Q: What does r2SCAN give for RuPS (space group #14)?
A: The principal EFG component Vzz at the S site is -6.27 ×10²¹ V/m², the ηQ(S) is 0.54, the magnitude of CQ(S) is 10.5 MHz and the max. NQR freq. (S) is 5.51 MHz.

Task: estimate the r2SCAN result for Cu2Pt6Rh (space group #136).
Answer: principal EFG component Vzz at the Rh site -3.51 ×10²¹ V/m², ηQ(Rh) 0.50, principal EFG component Vzz at the Cu site -0.19 ×10²¹ V/m², ηQ(Cu) 0.21, magnitude of CQ(Cu) 1.01 MHz and max. NQR freq. (Cu) 0.509 MHz

Task: estimate the r2SCAN result for gamma-BiB3O6.
Answer: principal EFG component Vzz at the Bi site -35.9 ×10²¹ V/m², ηQ(Bi) 0.44, magnitude of CQ(Bi) 367 MHz and max. NQR freq. (Bi) 60.2 MHz

Q: What does r2SCAN give for Ga2Mn (space group #123)?
A: The principal EFG component Vzz at the Mn site is -4.96 ×10²¹ V/m², the ηQ(Mn) is 0.00, the magnitude of CQ(Mn) is 39.6 MHz, the max. NQR freq. (Mn) is 11.9 MHz, the principal EFG component Vzz at the Ga site is 15.5 ×10²¹ V/m² and the ηQ(Ga) is 0.67.

Task: estimate the r²SCAN+rVV10 result for C6H7BrClN (space group #2).
Answer: principal EFG component Vzz at the N site 2.19 ×10²¹ V/m², ηQ(N) 0.21, magnitude of CQ(N) 1.08 MHz, max. NQR freq. (N) 0.870 MHz, principal EFG component Vzz at the Br site -5.81 ×10²¹ V/m² and ηQ(Br) 0.89

Q: What does r²SCAN+U give for Fe3MgSr4O12 (space group #229)?
A: The principal EFG component Vzz at the Sr site is 0.09 ×10²¹ V/m², the ηQ(Sr) is 0.00, the magnitude of CQ(Sr) is 0.684 MHz, the max. NQR freq. (Sr) is 0.114 MHz, the principal EFG component Vzz at the Mg site is 0.00 ×10²¹ V/m² and the principal EFG component Vzz at the Fe site is -6.76 ×10²¹ V/m².

Q: What does r2SCAN give for Au2PdBa5O (space group #36)?
A: The principal EFG component Vzz at the O site is -0.84 ×10²¹ V/m², the ηQ(O) is 0.34, the magnitude of CQ(O) is 0.519 MHz and the max. NQR freq. (O) is 0.152 MHz.

Q: What does r²SCAN+rVV10 give for C12H10N2S2Sn (space group P-1)?
A: The principal EFG component Vzz at the Sn site is -28.3 ×10²¹ V/m² and the ηQ(Sn) is 0.74.